With r2SCAN, we obtain for orthorhombic CaMgPb (#62) a lowest zone-center optical phonon frequency (negative if imaginary) of 50.27 cm-1, a mean linear thermal expansivity at 300 K of 17.21 10⁻⁶/K, a mean Gruneisen parameter ⟨γ⟩ (300 K) of 1.468, a constant-pressure heat capacity at 300 K of 73.56 J/(mol K) and an absolute entropy at 298.15 K of 116.82 J/(mol K).